DFT results

## gamma''-NbNi3 (space group I4/mmm), +2% uniaxial strain along [001], other dimensions held
r2SCAN results
average distance from each atom to its closest neighbor: 2.549 Å
d_min(Ni–first shell): 2.549 Å
longest Ni bond length in the first coordination shell: 2.613 Å

## TaCrGe (space group Pnma)
r2SCAN results
EFG tensor eigenvalue V_zz for Ta: 9.05 ×10²¹ V/m²
tantalum electric field gradient (EFG) asymmetry parameter: 0.67
Ta NQCC (absolute value): 694 MHz
maximum tantalum nuclear quadrupole resonance (NQR) frequency: 142 MHz
EFG tensor eigenvalue V_zz for Cr: 2.37 ×10²¹ V/m²
chromium electric field gradient (EFG) asymmetry parameter: 0.22

## triclinic Ni₈IrPt₂ (space group P-1), Mössbauer signal from 193Ir nuclei
r2SCAN results
δ(Ir) relative to metallic Ir: 0.61 mm/s

## Al(111) [Fm-3m]/Ta₂N(11-2-1) [P-31m] junction
r2SCAN+rVV10 results
work of separation: 3.12 J m-2
minimum interfacial distance: 2.66 Å
junction contact potential: -0.209 eV